Computed values

| compound | space group | method | remark | ratio of bulk to shear moduli (K/G) | longitudinal speed of sound [km/s] | transverse acoustic velocity [km/s] | Debye sound velocity vD [km/s] | θ_Debye [K] | κph,min [W/(m K)] |
|---|---|---|---|---|---|---|---|---|---|
| Co6MgAsP3 | P-6m2 | r2SCAN | metallic, and in good metals electrons carry most of the heat | 2.15 | 6.69 | 3.59 | 4.00 | 526 | 1.5 |
| InPd4Ba2Ge | P-3m1 | r2SCAN | metallic, and in good metals electrons carry most of the heat | 2.81 | 3.42 | 1.68 | 1.89 | 192 | 0.44 |
| Ir2CaSr3O9 | P2_1/c | r2SCAN | - | 2.31 | 5.75 | 3.01 | 3.37 | 425 | 1.2 |
| Co4ZrHf3 | R-3m | r2SCAN | metallic, and in good metals electrons carry most of the heat | 1.82 | 4.78 | 2.69 | 2.99 | 353 | 0.89 |
| YTa2Fe9 | R-3m | r2SCAN | metallic, and in good metals electrons carry most of the heat | 1.73 | 5.53 | 3.16 | 3.51 | 436 | 1.1 |
| ZnIr2Sc4 | R-3m | r2SCAN | metallic, and in good metals electrons carry most of the heat | 3.35 | 4.58 | 2.12 | 2.38 | 266 | 0.69 |
| Sc2Pd3Ag3 | P63/mmc | r2SCAN | metallic, and in good metals electrons carry most of the heat | 3.24 | 4.48 | 2.10 | 2.36 | 275 | 0.74 |
| PtIrYSi2 | P4/nmm | r2SCAN | metallic, and in good metals electrons carry most of the heat | 2.24 | 5.27 | 2.79 | 3.12 | 363 | 0.92 |
| Ir9CoV2 | P4/mmm | r2SCAN | metallic, and in good metals electrons carry most of the heat | 1.60 | 5.66 | 3.30 | 3.66 | 455 | 1.2 |
| NbSr2N3 | Cmc2_1 | r2SCAN | - | 2.77 | 5.36 | 2.65 | 2.97 | 333 | 0.84 |
| Ga6NbZr | P4/mmm | r2SCAN | metallic, and in good metals electrons carry most of the heat | 1.29 | 5.70 | 3.52 | 3.88 | 455 | 1.1 |
| AuMgF5 | P-1 | r2SCAN | - | 1.71 | 3.52 | 2.02 | 2.24 | 280 | 0.74 |
| Y6PdCu5 | Cmmm | r2SCAN | metallic, and in good metals electrons carry most of the heat | 2.18 | 4.45 | 2.38 | 2.65 | 287 | 0.68 |
| RuInCu2O6 | P-1 | r2SCAN | - | 2.28 | 5.49 | 2.89 | 3.23 | 430 | 1.3 |
| AgPd2B | R-3m | r2SCAN | metallic, and in good metals electrons carry most of the heat | 3.48 | 4.31 | 1.97 | 2.22 | 273 | 0.79 |
| RuZr2Si2 | C2/m | r2SCAN | metallic, and in good metals electrons carry most of the heat | 1.72 | 6.71 | 3.84 | 4.27 | 495 | 1.2 |
| C30H30N2O16Y2 | P-1 | r²SCAN+rVV10 | - | 2.33 | 4.36 | 2.27 | 2.54 | 355 | 1.1 |
| ZnIr2Se4 | Fd-3m | r2SCAN | - | 2.26 | 4.27 | 2.25 | 2.52 | 273 | 0.65 |
| Y2MnAgC | P4/mmm | r2SCAN | metallic, and in good metals electrons carry most of the heat | 1.58 | 5.31 | 3.11 | 3.45 | 382 | 0.89 |
| SrLiBO3 | P2_1/c | r2SCAN | - | 2.08 | 5.63 | 3.05 | 3.40 | 446 | 1.3 |
| Co2Ti3 | P4/mmm | r2SCAN | metallic, and in good metals electrons carry most of the heat | 1.86 | 6.36 | 3.56 | 3.96 | 489 | 1.3 |
| Al3Rh4Mn | I4/mmm | r2SCAN | metallic, and in good metals electrons carry most of the heat | 1.80 | 6.50 | 3.67 | 4.08 | 512 | 1.4 |
| La2PdPtSn4 | Pm | r2SCAN | metallic, and in good metals electrons carry most of the heat | 2.58 | 3.83 | 1.94 | 2.17 | 220 | 0.50 |
| AuRhLaGe2 | P4/nmm | r2SCAN | metallic, and in good metals electrons carry most of the heat | 3.03 | 4.23 | 2.02 | 2.27 | 250 | 0.63 |
| Rh9FeTi2 | P4/mmm | r2SCAN | metallic, and in good metals electrons carry most of the heat | 1.84 | 6.31 | 3.54 | 3.94 | 489 | 1.3 |
| CaSrB2O5 | Pbca | r2SCAN | - | 2.13 | 6.19 | 3.33 | 3.72 | 476 | 1.3 |
| K3ReO2C4N4 | P-1 | r2SCAN | - | 2.59 | 3.45 | 1.74 | 1.95 | 217 | 0.54 |
| Ni2SmGe2 | I4/mmm | r2SCAN | metallic, and in good metals electrons carry most of the heat | 2.28 | 4.88 | 2.57 | 2.87 | 337 | 0.87 |
| Au3Sc | I4/mmm | r2SCAN | metallic, and in good metals electrons carry most of the heat | 3.59 | 3.56 | 1.61 | 1.81 | 206 | 0.55 |
| Y3Pt2AuIn3 | P-62m | r2SCAN | metallic, and in good metals electrons carry most of the heat | 2.32 | 4.04 | 2.11 | 2.36 | 251 | 0.59 |
| tetrabromophosphonium tribromide (PBr7) | Pnma | r²SCAN+rVV10 | - | 3.25 | 2.11 | 0.99 | 1.11 | 104 | 0.23 |
| V2CuSb3 | P-4m2 | r2SCAN | metallic, and in good metals electrons carry most of the heat | 1.54 | 5.06 | 2.98 | 3.30 | 372 | 0.88 |